Calculations on alpha-Zn3P2 in P42/nmc with PET-OMat-S (machine-learned potential) yield a conventional cell volume of 753.6 Å³, a number of formula units Z of 8 and a volume per atom of 18.84 Å³.
Calculations on Ga3Se2S in P3m1 with DFT-LDA yield a conventional cell volume (12 atoms) of 271.0 Å³.
Calculations on face-centered cubic Au with LAK yield a conventional cell volume of 77.05 Å³ and a number of atoms in the cell of 4.
Calculations on GdAuO3 in Pbcm with r2SCAN meta-GGA yield a conventional cell volume (Z = 4) of 275.4 Å³.
Calculations on WP2 in C2/m with PET-OMAD-S (machine-learned potential) yield a conventional cell volume of 173.7 Å³ and a number of atoms in the cell of 12.
Calculations on SiGe7 in P-43m with DFT (PBE) yield a conventional cell volume of 186.9 Å³ and a number of formula units Z of 1.
With r2SCAN meta-GGA, we obtain for W₂Si₃Ge in Amm2 a conventional cell volume of 166.0 Å³, a number of formula units Z of 2 and a volume per atom of 13.83 Å³.
Calculations on the cesium sodium tantalum selenide CsNa₂TaSe₄ in I4̄2m with HSE06 hybrid DFT yield a conventional cell volume of 541.3 Å³ and a number of atoms in the cell of 16.
With r2SCAN meta-GGA, we obtain for Rh₃PdZn₄ intermetallic in I4/mmm a conventional cell volume (16 atoms) of 214.6 Å³.
Calculations on the manganese niobium telluride MnNb₃Te₆ in P6₃22 with r²SCAN+rVV10 yield a conventional cell volume of 506.8 Å³ and a number of atoms in the cell of 20.
Calculations on 3C-SiC in F4̄3m with CHGNet 0.3.0 (machine-learned potential) yield a conventional cell volume of 83.90 Å³ and a number of formula units Z of 4.
With r2SCAN meta-GGA, we obtain for MoPt₆Cu intermetallic in P4/mmm a conventional cell volume of 118.4 Å³ and a number of atoms in the cell of 8.
Calculations on Rb₂TeCl₂F₄ in P1̄ with r2SCAN meta-GGA yield a conventional cell volume of 441.5 Å³ and a number of formula units Z of 2.
Calculations on Zr₂Fe₂GeSi in Pmc2₁ with r2SCAN meta-GGA yield a conventional cell volume of 189.6 Å³ and a number of formula units Z of 2.
Calculations on the rubidium mercury ruthenium fluoride Rb₂HgRuF₆ in Fm3̄m with r2SCAN meta-GGA yield a conventional cell volume (40 atoms) of 842.3 Å³.
Calculations on CuGePSe in R3m with r2SCAN meta-GGA yield a conventional cell volume (hexagonal axes, 12 atoms) of 244.0 Å³.
With DFT (PBEsol), we obtain for AgCu intermetallic in R3̄m a conventional cell volume (hexagonal axes, 6 atoms) of 85.16 Å³.
With r2SCAN meta-GGA, we obtain for the yttrium niobium platinum germanide Y₂NbPt₄Ge₃ in P4̄m2 a conventional cell volume (Z = 1) of 187.0 Å³.
Calculations on Au₂ZnSiS₂Te₂ in C2 with DFT (PBEsol) yield a conventional cell volume of 410.2 Å³, a number of atoms in the cell of 16 and a volume per atom of 25.64 Å³.
With r2SCAN meta-GGA, we obtain for Ag₄Au₃In intermetallic in C2/m a conventional cell volume (16 atoms) of 286.9 Å³.
Calculations on the silver vanadium sulfide AgV₃S₆ in P1̄ with r2SCAN meta-GGA yield a conventional cell volume of 197.2 Å³ and a number of atoms in the cell of 10.
With DFT-LDA, we obtain for NiNb intermetallic in Pm3̄m a conventional cell volume of 27.45 Å³ and a number of atoms in the cell of 2.
With GFN1-xTB (tight binding), we obtain for ZrSi2N4 in Cc a conventional cell volume (28 atoms) of 328.7 Å³.
Calculations on MgLaCu2Al in I-4m2 with HSE06 hybrid DFT yield a conventional cell volume (10 atoms) of 202.1 Å³ and a volume per atom of 20.21 Å³.